Simulation summary

crystal & symmetry & case & expt. & functional & remark & result \\
\hline
Ge2NbTiY2 & P-4m2 & - & - & DFT (r2SCAN) & - & energy above hull 12 meV/atom; cohesive energy 5.29 eV/atom; states at Fermi level 0.49 per eV per atom; unenhanced Sommerfeld coefficient 6.90 mJ/(mol K²); density 6.10 g/cm³ \\
silver antimonate (AgSbO3) & C2/m & - & - & DFT (r2SCAN) & - & vibrational entropy (50 K) 15.0 J/(mol K); vibrational entropy (100 K) 39.5 J/(mol K); vibrational entropy (200 K) 82.5 J/(mol K); vibrational entropy (298 K) 117.5 J/(mol K); vibrational entropy (600 K) 192.5 J/(mol K); vibrational entropy (1000 K) 253.5 J/(mol K) \\
Rh4ScSi2 & Pnma & - & - & DFT (r2SCAN) & - & energy above hull 0.0 meV/atom; cohesive energy 6.05 eV/atom; states at Fermi level 0.39 per eV per atom; unenhanced Sommerfeld coefficient 6.44 mJ/(mol K²); density 8.66 g/cm³ \\
silver aluminate (AgAlO2) & R-3m & - & - & a learned potential, quasi-harmonic to first order, at constant pressure, without any electrons' part, on a structure that the potential relaxed and DFT didn't & - & heat capacity at constant pressure at 300 K by a learned potential 73.2 J/(mol K) \\
CaPd3Si2 & C2/m & - & - & DFT (r2SCAN) & - & energy above hull 25 meV/atom; cohesive energy 4.74 eV/atom; states at Fermi level 0.40 per eV per atom; unenhanced Sommerfeld coefficient 5.58 mJ/(mol K²); density 6.85 g/cm³ \\
barium oxychloride (Ba4OCl6) & P6_3mc & - & - & r2SCAN+rVV10 & - & isochoric heat capacity (50 K) 111 J/(mol K); isochoric heat capacity (100 K) 198 J/(mol K); isochoric heat capacity (200 K) 249 J/(mol K); isochoric heat capacity (298 K) 262 J/(mol K); isochoric heat capacity (600 K) 271 J/(mol K); isochoric heat capacity (1000 K) 273 J/(mol K) \\
pure CuGa2 & - & - & - & DFT (r2SCAN) & - & volume change on forming from the elements -8.57 %; heat of formation -22.68 kJ/mol; energy above competing phases -6.27 kJ/mol \\
CsCa(N3)3·H2O & P-1 & - & - & DFT (r2SCAN) & - & isochoric heat capacity (50 K) 73 J/(mol K); isochoric heat capacity (100 K) 136 J/(mol K); isochoric heat capacity (200 K) 193 J/(mol K); isochoric heat capacity (298 K) 225 J/(mol K); isochoric heat capacity (600 K) 276 J/(mol K); isochoric heat capacity (1000 K) 307 J/(mol K) \\
Ba3Pd2Ga9 & Immm & - & - & DFT (r2SCAN) & - & energy above hull 74 meV/atom; cohesive energy 3.37 eV/atom; states at Fermi level 0.38 per eV per atom; unenhanced Sommerfeld coefficient 12.5 mJ/(mol K²); density 6.49 g/cm³ \\
Ge4P3 & R-3m & - & - & r2SCAN+rVV10 & - & energy above hull 120 meV/atom; cohesive energy 3.74 eV/atom; states at Fermi level 0.23 per eV per atom; unenhanced Sommerfeld coefficient 3.78 mJ/(mol K²); density 5.07 g/cm³ \\
N2NbSc & P6_3/mmc & - & - & r2SCAN, harmonic, at constant volume & - & harmonic heat capacity at 298 K by r2SCAN 71.2 J/(mol K) \\
silver cobalt oxide (AgCoO2) & P6_3/mmc & - & - & r2SCAN+U & - & isochoric heat capacity (50 K) 11.2 J/(mol K); isochoric heat capacity (100 K) 28.0 J/(mol K); isochoric heat capacity (200 K) 55.2 J/(mol K); isochoric heat capacity (298 K) 72.8 J/(mol K); isochoric heat capacity (600 K) 91.2 J/(mol K); isochoric heat capacity (1000 K) 96.4 J/(mol K) \\
Tl2Cu2MnTe4 & C2/m & - & - & r2SCAN+rVV10 & - & energy above hull 10 meV/atom; cohesive energy 3.22 eV/atom; states at Fermi level 0.43 per eV per atom; unenhanced Sommerfeld coefficient 9.09 mJ/(mol K²); density 7.76 g/cm³; formation energy with spin-orbit coupling -0.261 eV/atom \\
CuTiZn6 & P4/mmm & - & - & DFT (r2SCAN) & - & energy above hull 33 meV/atom; cohesive energy 2.31 eV/atom; states at Fermi level 0.31 per eV per atom; unenhanced Sommerfeld coefficient 5.92 mJ/(mol K²); density 7.53 g/cm³ \\
Heusler AlCo2Nb & - & - & - & DFT (r2SCAN) & - & energy above hull 0.0 meV/atom; cohesive energy 5.33 eV/atom; states at Fermi level 0.20 per eV per atom; unenhanced Sommerfeld coefficient 1.92 mJ/(mol K²); density 7.55 g/cm³ \\
omeiite (As2Os) & Pnnm & - & - & DFT (r2SCAN) & - & isochoric heat capacity (50 K) 12.9 J/(mol K); isochoric heat capacity (100 K) 39.9 J/(mol K); isochoric heat capacity (200 K) 62.4 J/(mol K); isochoric heat capacity (298 K) 68.7 J/(mol K); isochoric heat capacity (600 K) 73.2 J/(mol K); isochoric heat capacity (1000 K) 74.4 J/(mol K) \\
AlCNb2 & R-3m & - & AlCNb2 (MAX phase, P63/mmc): Sommerfeld coefficient = 6 mJ/(mol K²) (low-temperature heat capacity) & PBEsol+DMFT & - & electronic heat capacity coefficient γ 5.500 mJ/(mol K²) \\
Pd8Sb2Zn & C2/m & - & - & DFT (r2SCAN) & - & energy above hull 52 meV/atom; cohesive energy 3.97 eV/atom; states at Fermi level 0.41 per eV per atom; unenhanced Sommerfeld coefficient 10.7 mJ/(mol K²); density 10.76 g/cm³; formation energy with spin-orbit coupling -0.382 eV/atom \\
NaTiSi2O6 & P-1 & - & - & r2SCAN+U & - & isochoric heat capacity (50 K) 16 J/(mol K); isochoric heat capacity (100 K) 59 J/(mol K); isochoric heat capacity (200 K) 127 J/(mol K); isochoric heat capacity (298 K) 166 J/(mol K); isochoric heat capacity (600 K) 219 J/(mol K); isochoric heat capacity (1000 K) 237 J/(mol K) \\
Ti8CoAu3 & P4/mmm & - & - & DFT (r2SCAN) & - & energy above hull 62 meV/atom; cohesive energy 4.72 eV/atom; states at Fermi level 0.47 per eV per atom; unenhanced Sommerfeld coefficient 13.2 mJ/(mol K²); density 8.75 g/cm³; formation energy with spin-orbit coupling -0.361 eV/atom \\
ordered SrMg0.5Zn1.5Ag2 & P-4m2 & - & - & DFT (r2SCAN) & - & energy above hull 51 meV/atom; cohesive energy 2.33 eV/atom; states at Fermi level 0.44 per eV per atom; unenhanced Sommerfeld coefficient 5.25 mJ/(mol K²); density 6.15 g/cm³ \\
CaGa6Pt3 & P2_1/m & - & - & DFT (r2SCAN) & - & energy above hull 49 meV/atom; cohesive energy 4.30 eV/atom; states at Fermi level 0.39 per eV per atom; unenhanced Sommerfeld coefficient 9.2 mJ/(mol K²); density 9.71 g/cm³; formation energy with spin-orbit coupling -0.673 eV/atom \\
V2Te3 & R-3 & - & - & PBEsol+DMFT & not the ground state & electronic heat capacity coefficient γ 86.90 mJ/(mol K²) \\
Ta4TiCN4 & P3m1 & - & - & PBEsol+DMFT & - & electronic heat capacity coefficient γ 14.21 mJ/(mol K²) \\
BiHf4P2Sb & P-6m2 & - & - & DFT (r2SCAN) & - & energy above hull 0.0 meV/atom; cohesive energy 5.64 eV/atom; states at Fermi level 0.22 per eV per atom; unenhanced Sommerfeld coefficient 4.08 mJ/(mol K²); density 11 g/cm³; formation energy with spin-orbit coupling -1.006 eV/atom \\
AlNi2Zr5 & I4/mmm & - & - & DFT (r2SCAN) & - & energy above hull 107 meV/atom; cohesive energy 5.44 eV/atom; states at Fermi level 0.74 per eV per atom; unenhanced Sommerfeld coefficient 14.00 mJ/(mol K²); density 6.69 g/cm³ \\
Al3N3Sc4Y2 & C2/c & - & - & DFT (r2SCAN) & - & energy above hull 68 meV/atom; cohesive energy 5.41 eV/atom; states at Fermi level 0.21 per eV per atom; unenhanced Sommerfeld coefficient 5.8 mJ/(mol K²); density 3.96 g/cm³ \\
GaNi3Pt4 (100) & I4/mmm & 3.8 Å thick layer & - & PBEsol+DMFT & - & electronic heat capacity coefficient γ 103.12 mJ/(mol K²) \\
Cu4In3Pd & P3m1 & - & - & PBEsol+DMFT & - & electronic heat capacity coefficient γ 7.208 mJ/(mol K²) \\
Mg2Ni4Si3 & Cmce & - & - & DFT (r2SCAN) & - & energy above hull 24 meV/atom; cohesive energy 4.46 eV/atom; states at Fermi level 0.41 per eV per atom; unenhanced Sommerfeld coefficient 8.64 mJ/(mol K²); density 5.30 g/cm³ \\
GeSi5V3 & C2 & - & - & PBEsol+DMFT & - & electronic heat capacity coefficient γ 20.736 mJ/(mol K²) \\
BaB4O7 & Pmn21 & - & - & DFT (r2SCAN) & - & isochoric heat capacity (50 K) 14 J/(mol K); isochoric heat capacity (100 K) 43 J/(mol K); isochoric heat capacity (200 K) 104 J/(mol K); isochoric heat capacity (298 K) 156 J/(mol K); isochoric heat capacity (600 K) 242 J/(mol K); isochoric heat capacity (1000 K) 276 J/(mol K) \\